First-principles data

crystal  symmetry  method  remark  result
Ag2ZnI4  I-4, No. 82  at 0 K, r2SCAN  -  largest clamped Pockels coefficient r 5.66 pm/V; largest clamped n³r 52.7 pm/V; largest clamped n³r over the permittivity along the field 8.05 pm/V
Ni9AlGe2  P4/mmm  DFT (r2SCAN)  -  nearest neighbours (Ni–Ge) 2.49 Å; nearest neighbours (Ni–Ni) 2.49 Å; nearest neighbours (Ni–Al) 2.50 Å
La3PtSi2  Pnma, No. 62  PBEsol with the coupling to phonons  -  Sommerfeld coefficient γ 13.71 mJ/(mol K²)
ZrHfMo  I4mm, No. 107  DFT (PBEsol)  -  lowest optical phonon at the zone centre (negative if imaginary) 94.25 cm⁻¹
Zr2FeIn  P4/mmm, No. 123  AM05  doubtful: it relaxed to a cell whose proportions differ from the given one's by over 8%  energy of formation -0.25 eV/atom
Li3Cu4CrO8  C2/m  r2SCAN+U  -  states at the Fermi level per eV per atom of its element (Cu 3d) 0.14; states at the Fermi level per eV per atom of its element (Cr 3d) 1.02; states at the Fermi level per eV per atom of its element (O 2p) 0.21
WSi2  Pnma, No. 62  DFT (r2SCAN)  -  density of states within about 0.4 eV of the Fermi level 0.092 states/eV per atom
Ti6ZnTe2  P-62m  DFT (PBEsol)  doubtful: the average over energy may be far from the value at the Fermi level itself, and can even change the other way  density of states within about 0.2 eV of the Fermi level 0.847 states/eV per atom